Computed values

## In7S10 in R32, at 300 K
r2SCAN+rVV10 results
a-axis lattice thermal conductivity of a single 100 nm grain: 0.58 W/mK
phonon thermal conductivity in the b direction inside one 100 nm grain: 0.58 W/mK
κL ∥ c (within one 100 nm grain): 1.0 W/mK

## Pb2CdO2Br2 in C2/m, at 300 K
r2SCAN+rVV10 results
a-axis lattice thermal conductivity of a single 100 nm grain: 1.9 W/mK
phonon thermal conductivity in the b direction inside one 100 nm grain: 2.4 W/mK
κL ∥ c (within one 100 nm grain): 1.1 W/mK

## CoMn5O12 in C2/m, at 300 K
r2SCAN+U+rVV10 results
a-axis lattice thermal conductivity of a single 100 nm grain: 79 W/mK
phonon thermal conductivity in the b direction inside one 100 nm grain: 70 W/mK
κL ∥ c (within one 100 nm grain): 4.5 W/mK

## CaInAlS4 in Cmcm, at 300 K
DFT-r2SCAN results
a-axis lattice thermal conductivity of a single 100 nm grain: 3.3 W/mK
phonon thermal conductivity in the b direction inside one 100 nm grain: 2.1 W/mK
κL ∥ c (within one 100 nm grain): 4.7 W/mK

## KLi4NbO5 in P-1, at 600 K
DFT-r2SCAN results
a-axis lattice thermal conductivity of a single 100 nm grain: 1.9 W/mK
phonon thermal conductivity in the b direction inside one 100 nm grain: 1.5 W/mK
κL ∥ c (within one 100 nm grain): 1.4 W/mK

## MgV5O12 in P1, at 300 K
r2SCAN+U results
a-axis lattice thermal conductivity of a single 100 nm grain: 2.4 W/mK
phonon thermal conductivity in the b direction inside one 100 nm grain: 1.6 W/mK
κL ∥ c (within one 100 nm grain): 1.7 W/mK

## Cr3BO6 in Pnma, at 300 K
r2SCAN+U results
a-axis lattice thermal conductivity of a single 100 nm grain: 14 W/mK
phonon thermal conductivity in the b direction inside one 100 nm grain: 15 W/mK
κL ∥ c (within one 100 nm grain): 16 W/mK

## BaMn2O3 in Immm, at 600 K
r2SCAN+U results
a-axis lattice thermal conductivity of a single 100 nm grain: 1.9 W/mK
phonon thermal conductivity in the b direction inside one 100 nm grain: 2.4 W/mK
κL ∥ c (within one 100 nm grain): 1.8 W/mK

## Ca2CrN3 in P-1, at 600 K
DFT-r2SCAN results
a-axis lattice thermal conductivity of a single 100 nm grain: 1.9 W/mK
phonon thermal conductivity in the b direction inside one 100 nm grain: 2.8 W/mK
κL ∥ c (within one 100 nm grain): 3.0 W/mK

## HfTiS6 in Pm, at 600 K
r2SCAN+rVV10 results
a-axis lattice thermal conductivity of a single 100 nm grain: 2.7 W/mK
phonon thermal conductivity in the b direction inside one 100 nm grain: 4.9 W/mK
κL ∥ c (within one 100 nm grain): 0.48 W/mK

## barium cuprate in Cmcm, at 300 K
DFT-r2SCAN results
a-axis lattice thermal conductivity of a single 100 nm grain: 2.7 W/mK
phonon thermal conductivity in the b direction inside one 100 nm grain: 2.7 W/mK
κL ∥ c (within one 100 nm grain): 5.2 W/mK

## AgPN2 in I-42d, at 300 K
DFT-r2SCAN results
a-axis lattice thermal conductivity of a single 100 nm grain: 8.1 W/mK
phonon thermal conductivity in the b direction inside one 100 nm grain: 8.1 W/mK
κL ∥ c (within one 100 nm grain): 7.7 W/mK

## Cu2CdSnTe3S in Cm, at 300 K
r2SCAN+rVV10 results
a-axis lattice thermal conductivity of a single 100 nm grain: 2.4 W/mK
phonon thermal conductivity in the b direction inside one 100 nm grain: 2.2 W/mK
κL ∥ c (within one 100 nm grain): 1.8 W/mK

## MgHfWO6 in P42nm, at 600 K
DFT-r2SCAN results
a-axis lattice thermal conductivity of a single 100 nm grain: 2.6 W/mK
phonon thermal conductivity in the b direction inside one 100 nm grain: 2.6 W/mK
κL ∥ c (within one 100 nm grain): 2.3 W/mK

## ZnAl2GeN4 in I-42m, at 300 K
DFT-r2SCAN results
a-axis lattice thermal conductivity of a single 100 nm grain: 28 W/mK
phonon thermal conductivity in the b direction inside one 100 nm grain: 28 W/mK
κL ∥ c (within one 100 nm grain): 17 W/mK

## Cu2GaAlSe4 in I-42m, at 300 K
DFT-r2SCAN results
a-axis lattice thermal conductivity of a single 100 nm grain: 3.5 W/mK
phonon thermal conductivity in the b direction inside one 100 nm grain: 3.5 W/mK
κL ∥ c (within one 100 nm grain): 2.3 W/mK

## CoCr2SeS3 in Imm2, at 300 K
DFT-r2SCAN results
a-axis lattice thermal conductivity of a single 100 nm grain: 7.1 W/mK
phonon thermal conductivity in the b direction inside one 100 nm grain: 7.1 W/mK
κL ∥ c (within one 100 nm grain): 6.1 W/mK

## CsCaP3O9 in Pnma, at 300 K
DFT-r2SCAN results
a-axis lattice thermal conductivity of a single 100 nm grain: 0.58 W/mK

## Ag2MgGeSe4 in I-4, at 300 K
r2SCAN+rVV10 results
a-axis lattice thermal conductivity of a single 100 nm grain: 0.41 W/mK
phonon thermal conductivity in the b direction inside one 100 nm grain: 0.41 W/mK
κL ∥ c (within one 100 nm grain): 0.36 W/mK

## Ba3Al10GeO20 in C2/m, at 300 K
DFT-r2SCAN results
a-axis lattice thermal conductivity of a single 100 nm grain: 3.1 W/mK
phonon thermal conductivity in the b direction inside one 100 nm grain: 2.6 W/mK
κL ∥ c (within one 100 nm grain): 3.8 W/mK

## LaScTeO6 in P-31c, at 600 K
DFT-r2SCAN results
a-axis lattice thermal conductivity of a single 100 nm grain: 2.8 W/mK
phonon thermal conductivity in the b direction inside one 100 nm grain: 2.8 W/mK
κL ∥ c (within one 100 nm grain): 2.3 W/mK

## Zn2TeS in Cm, at 300 K
DFT-r2SCAN results
a-axis lattice thermal conductivity of a single 100 nm grain: 4.1 W/mK
phonon thermal conductivity in the b direction inside one 100 nm grain: 5.5 W/mK
κL ∥ c (within one 100 nm grain): 4.3 W/mK

## BaLaSi4N7 in P63mc, at 600 K
DFT-r2SCAN results
a-axis lattice thermal conductivity of a single 100 nm grain: 1.8 W/mK
phonon thermal conductivity in the b direction inside one 100 nm grain: 1.8 W/mK
κL ∥ c (within one 100 nm grain): 1.8 W/mK

## ν-dysprosium borate, at 300 K
DFT-r2SCAN results
a-axis lattice thermal conductivity of a single 100 nm grain: 2.7 W/mK
phonon thermal conductivity in the b direction inside one 100 nm grain: 2.6 W/mK
κL ∥ c (within one 100 nm grain): 2.7 W/mK